monoclinic Mg<sub>2</sub>Zn<sub>4</sub>Se<sub>5</sub>Te in Cm by DFT (PBEsol) => electron effective mass 0.12 m_0